Computed values

Task: estimate the DFT-r2SCAN result for orthorhombic Sc$_{3}$GeSe$_{2}$ (Immm).
Answer: average phonon frequency of the Sc atoms 190 cm-1, average phonon frequency of the Ge atoms 180 cm-1 and average phonon frequency of the Se atoms 152 cm-1

Q: What does DFT-r2SCAN give for rhombohedral Li$_{3}$AlH$_{6}$ (R$\bar{3}$)?
A: The average phonon frequency of the Li atoms is 309 cm-1, the average phonon frequency of the Al atoms is 297 cm-1 and the average phonon frequency of the H atoms is 1037 cm-1.

Task: estimate the DFT-r2SCAN result for Ag2MgSiS4 (I-42m).
Answer: average phonon frequency of the Ag atoms 68 cm-1, average phonon frequency of the Mg atoms 238 cm-1, average phonon frequency of the Si atoms 381 cm-1 and average phonon frequency of the S atoms 258 cm-1

Task: estimate the DFT-r2SCAN result for orthorhombic Y$_{3}$Ge$_{5}$ (Fdd2).
Answer: average phonon frequency of the Y atoms 140 cm-1 and average phonon frequency of the Ge atoms 143 cm-1

Q: What does DFT-r2SCAN give for orthorhombic Sc$_{3}$CuO (Cmcm)?
A: The average phonon frequency of the Sc atoms is 209 cm-1, the average phonon frequency of the Cu atoms is 133 cm-1 and the average phonon frequency of the O atoms is 340 cm-1.

Q: What does r2SCAN+U give for trigonal Ba$_{3}$TiNb$_{2}$O$_{9}$ (P$\bar{3}$m1)?
A: The average phonon wavenumber is 301 cm-1, the Debye temperature from the first moment of the phonon density of states is 578 K, the E$_{ZPE}$ is 56.1 meV atom⁻¹ and the isochoric specific heat capacity (298 K) is 0.389 kJ/(kg K).

Q: What does r2SCAN+rVV10 give for double perovskite Cs$_{2}$NaHoCl$_{6}$?
A: The average phonon frequency of the Cs atoms is 48 cm-1, the average phonon frequency of the Na atoms is 180 cm-1, the average phonon frequency of the Ho atoms is 115 cm-1 and the average phonon frequency of the Cl atoms is 141 cm-1.

Q: What does r2SCAN+rVV10 give for orthorhombic ordered BaSe$_{0.2}$S$_{0.8}$ (Immm)?
A: The average phonon frequency of the Ba atoms is 89 cm-1, the average phonon frequency of the Se atoms is 116 cm-1 and the average phonon frequency of the S atoms is 174 cm-1.